Calculations on Al4PAs3 [Amm2] with GGA-PBEsol yield a lowest optical phonon at the zone centre (negative if imaginary) of 70.60 cm⁻¹. Calculations on Cu1 K1 Mo1 S4 [#82] with r²SCAN yield a density of 3.11 g/cm³, an energy above competing phases of 9 meV/atom and a cohesive energy of 4.01 eV/atom. With PET-MAD-S 1.6 (machine-learned potential), we obtain for hcp Re [#194] ((10-10)-plane biaxial strain: +3%) (remark: without LO-TO splitting) a top optical phonon of 123 cm-1. Calculations on K1 Mo1 O6 V1 [#8] with r²SCAN yield an energy of formation of -2.3 eV/atom. With r²SCAN, we obtain for As2 Lu1 Sc1 [#115] a net moment of 0.0 μB/atom. With r²SCAN, we obtain for Cs1 H2 Na1 [#123] an energy of formation of -0.2 eV/atom. With HSE, we obtain for Cl6 Ir1 Li1 Tl2 [#164] a calculated band gap of 3.2 eV. Calculations on Hf1 N4 Ti2 Zr1 [#99] with SevenNet-0 (machine-learned potential) yield a volume of 11 Å³/atom. Calculations on the neutral W vacancy (VW) (site 4 of 4) in S7 Se1 W4 [#8] (24-atom supercell) with LDA yield a calculated gap between filled and empty levels of 0.026 eV. Calculations on TiBH [R-3m] with a learned potential, on slabs that it relaxed and DFT didn't yield a mean surface energy of the equilibrium shape, from slabs that a learned potential relaxed and DFT didn't of 2.15 J/m², a share of the equilibrium shape on its main form of face, from slabs that a learned potential relaxed and DFT didn't of 43 %, a flatness of the equilibrium shape, from slabs that a learned potential relaxed and DFT didn't of 2.07, an elongation of the equilibrium shape, from slabs that a learned potential relaxed and DFT didn't of 1 and a sphericity of the equilibrium shape, from slabs that a learned potential relaxed and DFT didn't of 0.84. With PBE+D3(BJ), we obtain for a 2D form of 2H-WSSe (number of layers: 1) a cleavage energy of 0.6 J/m2. Calculations on B4 Cu1 Ni4 [#71] with GGA-PBE yield a volume of 9 Å³/atom. With r2SCAN+rVV10, we obtain for As2 Mn1 V1 [#164] a largest atomic moment of 3.52 μB, a magnetisation of 0.00 T, a size of the spin polarisation at Fermi level of 0.0 % and a lead of parallel spins over the best other order of -19 meV per magnetic atom. In experiments on unstrained ZnS (cubic, F-43m), the band gap is 3.68 eV (298 K). With r2SCAN+D3(BJ), we obtain for zinc-blende ZnS [#216] ((001)-plane biaxial strain: +1.6%) a calculated smallest direct gap of 2.645 eV. With r2SCAN+rVV10, we obtain for Cu4 Li2 Na2 S5 [#166] a volume of 17 Å³/atom. Calculations on Co4 Mg1 Y3 [#25] with r²SCAN yield a density of 5.55 g/cm³, a cohesive energy of 4.15 eV/atom and a states at Fermi level of 0.55 per eV per atom.